DFT results

Q: What does MACE-MPA-0 (machine-learned potential) give for tantala (space group C2/m) (remark: doubtful: it relaxed to a cell whose proportions differ from the given one's by over 8%)?
A: The cell volume V is 263.7 Å³, the number of formula units Z is 2 and the volume per atom is 18.84 Å³.